Computed values

HSE06 hybrid DFT predicts that CuFe2GaTe4 (space group I-42m) has a magnetic moment of 0.00 μB/formula unit.
r²SCAN+rVV10 gives NpOBr2 (space group Cm) a magnetic moment of 0.00 μB/formula unit.